First-principles data

PET-OMAD-S (machine-learned potential) gives Ag6AsPS6 [R3, no. 146] a cell volume V (hexagonal axes) of 848.6 Å³, a number of atoms in the cell of 42 and a volume per atom of 20.20 Å³.
DFT-r2SCAN gives τ-manganese aluminum a cell volume V (Z = 1) of 27.92 Å³ and a volume per atom of 13.96 Å³.
DFT-PBEsol gives gamma''-NbNi3 [I4/mmm] a cell volume V of 95.32 Å³, a number of atoms in the cell of 8 and a volume per atom of 11.91 Å³.
DFT-r2SCAN gives potassium cobalt fluoride (KCoF3) [P4/mmm, no. 123] a cell volume V (Z = 1) of 65.61 Å³.
MACE-MPA-0 (machine-learned potential) gives Zr4Al3C6 [P6_3/mmc, no. 194] a cell volume V (26 atoms) of 323.6 Å³.
r2SCAN+rVV10 predicts that MoPt3S8 [C2/m, no. 12] (remark: not the ground state) has a cell volume V of 456.7 Å³ and a number of atoms in the cell of 24.
TM gives Cs2PbSe2O8 [R-3m, no. 166] a cell volume V (hexagonal axes, Z = 3) of 682.7 Å³.
r2SCAN+rVV10 gives Sn3Cl4Br2 [P-3m1] a cell volume V of 274.1 Å³ and a number of formula units Z of 1.